Pb4S2SeTe (R3m) was studied in GGA-PBEsol, where its unit cell volume (hexagonal axes) equals 675.2 Å³ and its number of atoms in the cell equals 24.

HfTiPd2W2 (Imm2) was studied in HSE12s, where its unit cell volume equals 202.9 Å³ and its number of formula units Z equals 2.

Within r²SCAN, Nb5Bi (Cmmm) is found to have a unit cell volume of 228.2 Å³ and a number of atoms in the cell of 12.

CoFe2 (Fmmm) was studied in GGA-PBE, where its unit cell volume equals 138.4 Å³ and its number of atoms in the cell equals 12.

Within r²SCAN+SOC, BaPd2Ga (R-3m) is found to have a unit cell volume (hexagonal axes, Z = 3) of 283.5 Å³ and a volume per atom of 23.62 Å³.

Within r²SCAN+U, Mn5O6 (C2) is found to have a unit cell volume of 250.4 Å³ and a number of atoms in the cell of 22.

Cs2KRbS6 (Cm) was studied in SevenNet-l3i5 (machine-learned potential), where its unit cell volume equals 671.2 Å³ and its number of atoms in the cell equals 20.

ordered Hf1.5Zr0.5S (P-3m1) was studied in GGA-PBEsol, where its unit cell volume equals 228.1 Å³ and its number of atoms in the cell equals 12.